DFT results

formula  symmetry  system  method  remark  paramagnet's power factor at 600 K by DMFT [μW/(cm K²)]
monoclinic TaFe$_{2}$Ru$_{9}$Ga$_{2}$Al$_{4}$  #12  double counting: fixed, bands: r2scan, kelvin: 600  r²SCAN+DMFT at 600 K with a fixed double counting  sensitive to the assumed scattering  11.0